monoclinic Pt₅Pd (C2/m) was studied in r²SCAN, where its volume of the conventional unit cell (Z = 2) equals 183.0 Å³.

orthorhombic Ca₂PN₃ (Cmce) was studied in r²SCAN, where its volume of the conventional unit cell (48 atoms) equals 601.4 Å³ and its volume per atom equals 12.53 Å³.

trigonal Ni₂HgTe₃ (P3̄m1) was studied in r²SCAN+rVV10, where its volume of the conventional unit cell (Z = 2) equals 268.6 Å³.

Within r²SCAN, monoclinic GeHf₅N₈ (Pm) is found to have a volume of the conventional unit cell of 213.8 Å³ and a number of formula units Z of 1.

Within r²SCAN, orthorhombic CaBN (Cmcm) is found to have a volume of the conventional unit cell of 150.6 Å³ and a number of formula units Z of 4.

Within PBE, tetragonal Ta₂N (I4₁/amd) is found to have a volume of the conventional unit cell (12 atoms) of 158.4 Å³.

Within SevenNet-0 (machine-learned potential), Cs6OBr3Cl (R-3c) is found to have a volume of the conventional unit cell (hexagonal axes, Z = 6) of 2922 Å³.

rhombohedral HgSnSeTe (R3m) was studied in LDA, where its volume of the conventional unit cell (hexagonal axes, 12 atoms) equals 313.3 Å³.